Task: estimate the r²SCAN+rVV10 result for amorphous tin zinc aluminum gallium oxide (Sn₀.₄Zn₀.₂₉Al₀.₁₈Ga₀.₁₃O₁.₅₅₅) (remark: a learned potential made the glass).
Answer: Cahill-Pohl minimum thermal conductivity at 300 K 1.0 W/(m K), Cahill-Pohl minimum thermal conductivity at high temperature 1.2 W/(m K), longitudinal speed of sound 5.56 km/s and transverse speed of sound 2.86 km/s

Q: What does r²SCAN+rVV10 give for a-Si-Sr-O (cation ratio Si:Sr = 77:23) (remark: a learned potential made the glass; the cells have voids)?
A: The Cahill-Pohl minimum thermal conductivity at 300 K is 0.91 W/(m K), the Cahill-Pohl minimum thermal conductivity at high temperature is 1.0 W/(m K), the longitudinal speed of sound is 5.06 km/s and the transverse speed of sound is 2.95 km/s.

Q: What does r²SCAN+rVV10 give for amorphous indium zinc magnesium gallium oxide (In₀.₅₆Zn₀.₂Mg₀.₁₉Ga₀.₀₅O₁.₃₀₅) (remark: a learned potential made the glass)?
A: The Cahill-Pohl minimum thermal conductivity at 300 K is 0.96 W/(m K), the Cahill-Pohl minimum thermal conductivity at high temperature is 1.1 W/(m K), the longitudinal speed of sound is 5.29 km/s and the transverse speed of sound is 2.67 km/s.

Q: What does r²SCAN+rVV10 give for amorphous tantalum hafnium oxide (Ta₀.₆₃Hf₀.₃₇O₂.₃₁₅) (remark: a learned potential made the glass)?
A: The Cahill-Pohl minimum thermal conductivity at 300 K is 0.78 W/(m K), the Cahill-Pohl minimum thermal conductivity at high temperature is 0.85 W/(m K), the longitudinal speed of sound is 4.13 km/s and the transverse speed of sound is 2.22 km/s.

Task: estimate the r²SCAN+rVV10 result for amorphous yttrium silicon oxide (Y₀.₇₁Si₀.₂₉O₁.₆₄₅) (remark: a learned potential made the glass).
Answer: Cahill-Pohl minimum thermal conductivity at 300 K 1.0 W/(m K), Cahill-Pohl minimum thermal conductivity at high temperature 1.2 W/(m K), longitudinal speed of sound 5.75 km/s and transverse speed of sound 3.00 km/s

Task: estimate the r²SCAN+rVV10 result for amorphous In₀.₇₁Si₀.₂₉O₁.₆₅ (remark: a learned potential made the glass).
Answer: Cahill-Pohl minimum thermal conductivity at 300 K 0.89 W/(m K), Cahill-Pohl minimum thermal conductivity at high temperature 0.99 W/(m K), longitudinal speed of sound 4.87 km/s and transverse speed of sound 2.52 km/s

Q: What does r²SCAN+rVV10 give for a-Si₀.₁₉₈C₀.₇₄₄N₀.₀₅₈:H (14 at.% H, 2.744 g/cc) (remark: a learned potential made the glass; the glass is under strong stress)?
A: The Cahill-Pohl minimum thermal conductivity at 300 K is 1.8 W/(m K), the Cahill-Pohl minimum thermal conductivity at high temperature is 3.5 W/(m K), the longitudinal speed of sound is 11.7 km/s and the transverse speed of sound is 6.69 km/s.